DFT results

Compound, Space group, Theory, V/N [Å^3/atom]
AlSc₃O, P6₃/mmc, rev-vdW-DF2, 17